Computed values

| Crystal | Symmetry | Method | Spectral extent of optical hyperbolicity [eV] | Average imaginary part of the interband relative permittivity (800–2500 nm) |
|---|---|---|---|---|
| NiPdGe | P6̄2m, No. 189 | r2SCAN meta-GGA | 0.00 | 31 |
| SrMg₂In₃ | Cmcm, No. 63 | r2SCAN meta-GGA | 0.00 | 44 |